Computed values

crystal	symmetry	theory	result
Ni2MnTeO6	R3	r²SCAN+U	cell volume (hexagonal axes, Z = 3) 325.5 Å³
matlockite-type strontium fluorochloride	P4/nmm	MS2	cell volume (6 atoms) 118.3 Å³; volume per atom 19.71 Å³